Computed values

* YScPd<sub>4</sub>Sn<sub>2</sub> [R-3m], substitutional Al impurity at the Sn site (Al<sub>Sn</sub>), site fraction 1/8: r²SCAN+SOC density of states within about 0.4 eV of the Fermi energy 0.465 states/eV per atom